Simulation summary

With GGA-PBEsol, we obtain for B2NAs (R3m) (lattice fixed to that of B2NP) a calculated band gap of 0.00 eV.

Calculations on W7Ba16PoO40 (Cm) with HSE06 yield a calculated band gap of 3.71 eV.

Calculations on AgScTe2 (P3m1) with TPSSh yield a calculated band gap of 1.12 eV.

Calculations on L21 SnPd2Y with HSE06 yield a calculated band gap of 0.00 eV. Measurements on it find a band gap of 0 eV (D0_3 (BiF3 type), a metal, no gap).